Computed values

AlHg5 (P63/mmc) was studied in r²SCAN, where its volume of the unit cell (Z = 2) equals 294.6 Å³ and its volume per atom equals 24.55 Å³.
Within r2SCAN+U, CsFeO2 (Pnma) is found to have a cell volume V of 301.8 Å³ and a number of formula units Z of 4.
Mo2WTa3 (P4/mmm) was studied in HSE12s, where its cell volume (Z = 1) equals 99.44 Å³.
Within SCAN0, AlLa3S6 (P3m1) is found to have a unit cell volume of 245.6 Å³ and a number of atoms in the cell of 10.